Calculated properties

With AM05, we obtain for TaC (F-43m) a unit cell volume (Z = 4) of 109.8 Å³.